Q: What does r2SCAN give for BaAg3Sn (Imma)?
A: The DOS(EF) (with SOC) is 0.37 per eV per atom.

Q: What does r2SCAN give for orthorhombic RuWV4 (Cmmm, No. 65)?
A: The DOS(EF) (with SOC) is 0.47 per eV per atom and the cohesive energy with SOC is 5.62 eV/atom.

Q: What does r2SCAN give for tetragonal AuTa2 (I4/mmm, No. 139)?
A: The DOS(EF) (with SOC) is 0.55 per eV per atom.

Task: estimate the r2SCAN result for tetragonal AlTi2HfC (P4/mmm, No. 123).
Answer: DOS(EF) (with SOC) 0.69 per eV per atom and cohesive energy with SOC 5.93 eV/atom

Task: estimate the r2SCAN result for trigonal Au2ScGdGe2 (P3m1, No. 156).
Answer: DOS(EF) (with SOC) 0.15 per eV per atom

Task: estimate the r²SCAN+rVV10 result for tetragonal BiVTi (I4/mmm, No. 139).
Answer: DOS(EF) (with SOC) 0.81 per eV per atom

Q: What does r2SCAN give for NiPt2Ag (R-3m)?
A: The DOS(EF) (with SOC) is 0.70 per eV per atom.

Q: What does r2SCAN give for tetragonal PtPd2Ni (P4/mmm, No. 123)?
A: The DOS(EF) (with SOC) is 1.28 per eV per atom.

Task: estimate the r2SCAN result for CrAmS3 (Pnma).
Answer: DOS(EF) (with SOC) 0.87 per eV per atom

Task: estimate the r²SCAN+rVV10 result for tetragonal Sr7Sb3N2 (I4/mmm, No. 139).
Answer: DOS(EF) (with SOC) 0.36 per eV per atom

Task: estimate the r2SCAN result for AgSnGeS4 (Imma).
Answer: DOS(EF) (with SOC) 0.41 per eV per atom

Task: estimate the r2SCAN result for hexagonal Os2La (P63/mmc, No. 194).
Answer: DOS(EF) (with SOC) 0.94 per eV per atom and cohesive energy with SOC 6.56 eV/atom

Task: estimate the r2SCAN result for YHfIr2 (P4/mmm).
Answer: DOS(EF) (with SOC) 0.56 per eV per atom and cohesive energy with SOC 6.67 eV/atom

Q: What does r2SCAN give for orthorhombic ZnRhHf (Cmcm, No. 63)?
A: The DOS(EF) (with SOC) is 0.43 per eV per atom and the cohesive energy with SOC is 4.99 eV/atom.

Q: What does r2SCAN give for La2Ir4AuGe3 (P-4m2)?
A: The DOS(EF) (with SOC) is 0.50 per eV per atom.

Q: What does r2SCAN give for tetragonal PdIr4V5 (P4/mmm, No. 123)?
A: The DOS(EF) (with SOC) is 0.98 per eV per atom.